Calculated properties

Formula, Symmetry, Functional, Cell volume per atom [Å³/atom]
MoCr4Al, F-43m, r2SCAN meta-GGA, 13